Calculated properties

Na2LiAgCl4 in Imma
functional: DFT-HSE06
calculated least direct gap: 4.60 eV
calculated band gap with spin-orbit coupling: 4.56 eV

CuFeBr₄ in No. 20
functional: r2SCAN+U+rVV10
calculated least direct gap: 1.07 eV

C₈H₆N₆O₅ in No. 2
functional: r2SCAN+rVV10
calculated least direct gap: 2.89 eV

Bi₂Sn₃Te₂S₄ in No. 166
functional: DFT-HSE06
calculated least direct gap: 0.26 eV
calculated band gap with spin-orbit coupling: 0.08 eV
calculated least direct gap with spin-orbit coupling: 0.10 eV

wurtzite MnO in P63mc
functional: DFT-HSE06
calculated least direct gap: 2.00 eV

Cs₂UOBr₅ in No. 107
functional: DFT-HSE06
calculated least direct gap: 3.66 eV

Na3U2NpN6 in C2/m
functional: DFT-HSE06
calculated least direct gap: 1.41 eV

DyAlO3 in Pnma
functional: DFT-r2SCAN
remark: 4f levels left out
calculated least direct gap: 6.39 eV

Cs₂ReBr₆ in No. 225
functional: DFT-HSE06
calculated least direct gap: 2.87 eV

C2H12Cl2N8O10Sr in P-1
functional: DFT-HSE06
calculated least direct gap: 6.43 eV
calculated band gap with spin-orbit coupling: 6.42 eV

K7BaY2B15O30 in R32
functional: DFT-HSE06
calculated least direct gap: 6.21 eV
calculated band gap with spin-orbit coupling: 6.18 eV

SiN₂O₇ in No. 1
functional: r2SCAN+rVV10
calculated least direct gap: 1.47 eV

RbAgFeCl₅ in No. 15
functional: DFT-HSE06
calculated least direct gap: 1.88 eV

In₄Al₂S₉ in No. 4
functional: DFT-HSE06
calculated least direct gap: 2.83 eV

C12H17MnN3 in P-1
functional: DFT-HSE06
calculated least direct gap: 4.11 eV

NaSr₂MnH₆ in No. 225
functional: DFT-HSE06
calculated least direct gap: 3.09 eV
calculated band gap with spin-orbit coupling: 3.06 eV